DFT results

crystal	symmetry	functional	DMC correction to the cohesive energy [eV/atom]
dibromine trioxide	P-1	diffusion Monte Carlo on cohesion (with LDA's fixed nodes, against r²SCAN+rVV10)	-0.30
BaSF	C2/m	diffusion Monte Carlo on cohesion (with LDA's fixed nodes, against r²SCAN)	0.01